Simulation summary

- Ta$_{5}$Ru [Cmmm, #65]: r²SCAN electron-phonon coupling constant λ 0.487, electronic mean free path ℓ at 300 K 6.375 nm
- Ni9Ga2Al [P4/mmm]: r²SCAN unscreened free-carrier plasma energy ħω_p 4.03 eV, smallest principal value of unscreened ħω_p 3.80 eV, ħω of the lowest plasmon 18.05 eV, LSPR quality factor −ε′/ε″ (λ = 633 nm) 0.53, solar absorptivity of the opaque material 33 %, luminous transmittance T$_{lum}$ for a 10 nm thin film 19 %
- Ti$_{3}$Ru$_{4}$Si [R$\bar{3}$m, #166]: r²SCAN real part of the dielectric constant at a wavelength of 633 nm 26, imaginary part of the dielectric constant at a wavelength of 633 nm 40
- Rb$_{2}$Ga$_{2}$As$_{2}$O$_{7}$ [P$\bar{3}$m1, #164]: r2SCAN shifted to the HSE06 gap refractive index in the long-wavelength limit 1.69, high-frequency dielectric constant 2.86, n(589 nm) 1.72, optical birefringence (λ → ∞) 0.045, optical birefringence at 589 nm 0.051, reciprocal dispersive power 37
- WFe$_{3}$ [Immm, #71]: r²SCAN average QTAIM charge of W 0.19 e, average QTAIM charge of Fe -0.06 e
- bixbyite Dy$_{2}$O$_{3}$, B-on-O substitution (BO): HSE06 (remark: further charges may be stable; 4f levels left out) E(3-/-) - E$_{VBM}$ 5.33 eV, E$_{CBM}$ - E(3-/-) 0.15 eV
- V$_{5}$Cr$_{4}$Pd [P4/mmm, #123]: r²SCAN palladium electric field gradient (V$_{zz}$) -4.89 ×10²¹ V/m², asymmetry parameter η of the Pd EFG tensor 0.00, modulus of the palladium nuclear quadrupole coupling e²Qq/h 78.1 MHz, highest Pd NQR frequency 23.4 MHz
- La$_{2}$RhCuAs$_{2}$O$_{2}$ [P$\bar{4}$m2, #115]: r²SCAN average phonon frequency of the La atoms 128 1/cm, average phonon frequency of the Rh atoms 131 1/cm, average phonon frequency of the Cu atoms 125 1/cm, average phonon frequency of the As atoms 158 1/cm, average phonon frequency of the O atoms 353 1/cm
- Eu3InO [Pm-3m]: r2SCAN+rVV10 site-resolved magnetic moment (Eu) 6.66 μB, site-resolved magnetic moment (O) -0.10 μB
- CrFe$_{6}$Ge [P4/mmm, #123]: r²SCAN magnetic moment 1.51 μ_B/atom
- HfTa$_{2}$C [Cmmm, #65]: r²SCAN density 14.31 g/cm3, energy relative to the most stable decomposition products 80 meV/atom, atomisation energy per atom 7.96 eV/atom, N(E$_{F}$) 0.52 per eV per atom
- α-Gd$_{2}$Si$_{2}$O$_{7}$ (01$\bar{1}$), terminated by 3 O over O: r²SCAN calculated band gap energy at the crystal face 3.78 eV
- Ba$_{4}$Sr$_{2}$Hf$_{4}$Nb$_{4}$O$_{19}$ [I4/mmm, #139]: r²SCAN average volume per atom 14.4 Å3/atom
- Ti3Mn8Al [P3m1]: r²SCAN formation enthalpy -0.13 eV/atom
- marcasite FeTe2 [Pnnm], Se on Te's site, in the growth that favours it most: r2SCAN with HSE06 band edges formation energy at the VBM for charge state 0 0.47 eV
- HfNbMn$_{2}$ [P4/mmm, #123]: r²SCAN lowest Γ-point phonon frequency excluding acoustic modes (imaginary reported as negative) 98.41 1/cm
- CoMn$_{2}$SiO$_{4}$ [Cm, #8], temperature: 600 K: r2SCAN+U third- to second-order force ratio F$_{3}$/F$_{2}$ in percent at classical thermal displacements 24, percentage contribution of four-phonon processes to the scattering of heat-carrying phonons 22, off-diagonal contribution to lattice thermal conductivity in percent 26
- NaBa$_{4}$CuO$_{4}$(CO$_{3}$)$_{2}$ [I$\bar{4}$2m, #121]: r²SCAN position of the strongest Raman peak 618 1/cm, area percentage of the strongest Raman peak 36, scattering efficiency of the strongest Raman line 220 ×10⁻⁹ per cm per sr, summed Raman efficiency ΣS_i (all peaks) 600 ×10⁻⁹ per cm per sr, average electronic dielectric constant 3.50
- gamma-TiAl [P4/mmm, #123]: r²SCAN K$_{0}$ 115 GPa; vs measured: TiAl (γ, P4/mmm): bulk modulus 111 GPa
- SrGaGeH [P3m1, #156]: r²SCAN calculated lowest direct bandgap 0.97 eV
- KNaSnS$_{2}$ [C2/m, #12]: r2SCAN+rVV10 potassium electric field gradient (V$_{zz}$) -0.90 ×10²¹ V/m², asymmetry parameter η of the K EFG tensor 0.44, modulus of the potassium nuclear quadrupole coupling e²Qq/h 1.31 MHz, highest K NQR frequency 0.677 MHz, sodium electric field gradient (V$_{zz}$) 0.21 ×10²¹ V/m², asymmetry parameter η of the Na EFG tensor 0.42
- SrMgGa2Al [I-4m2]: r²SCAN reflectivity at 450 nm 51 %, reflectivity at 550 nm 58 %, reflectivity at 633 nm 58 %, reflectivity at 650 nm 57 %
- Mg$_{3}$SeS$_{2}$ [Cc, #9]: r2SCAN+rVV10 calculated bandgap 3.71 eV
- Fe$_{2}$GaSi [P4/mmm, #123]: r²SCAN average volume per atom 10.9 Å3/atom